Computed values

- Ga2BAs3 (P3m1): PET-OMat-S (machine-learned potential) cell volume V 122.5 Å³, number of atoms in the cell 6
- SmSbTe (#129): r²SCAN+rVV10 conventional cell volume (Z = 2) 174.3 Å³
- HgMgSe₂ (#115): TM unit cell volume 220.3 Å³, number of formula units Z 2, volume per atom 27.53 Å³
- GaIn₂PSb₂ (#44): GGA-PBE unit cell volume 372.8 Å³, number of atoms in the cell 12
- YLa₂Ba₃Te₆ (#12): r²SCAN+rVV10 unit cell volume 880.8 Å³, number of formula units Z 2, volume per atom 36.70 Å³
- RuAlAs (#129): r²SCAN volume of the unit cell 95.38 Å³, number of formula units Z 2
- Nb₃₀CsC₁₅O₆ (#162): r²SCAN unit cell volume 758.2 Å³, number of formula units Z 1, volume per atom 14.58 Å³
- CoCr₈ (#12): GGA-PBEsol unit cell volume (Z = 2) 199.3 Å³
- MgZn2-type Tc₂Zr: GGA-PBEsol unit-cell volume 199.8 Å³, number of formula units Z 4, volume per atom 16.65 Å³
- NiMoWTa (#216): GGA-PBE unit cell volume (16 atoms) 245.1 Å³
- KCNS (#57): LDA unit cell volume 296.9 Å³, number of formula units Z 4
- Mn₂Na₂OSe₂ (#139): r²SCAN+rVV10 unit cell volume (Z = 2) 253.7 Å³
- Ag₂SrBaAs₂ (#164): r²SCAN+rVV10 conventional cell volume 154.9 Å³, number of formula units Z 1, volume per atom 25.81 Å³
- rocksalt lanthanum mononitride (#225): PET-MAD-S 1.6 (machine-learned potential) unit cell volume 143.4 Å³, number of formula units Z 4
- AuAgCs₄PAs (#8): PET-MAD-S 1.6 (machine-learned potential) unit cell volume 573.2 Å³, number of atoms in the cell 16
- WTiMgO₆ (#102): r²SCAN+U conventional cell volume (18 atoms) 193.9 Å³, volume per atom 10.77 Å³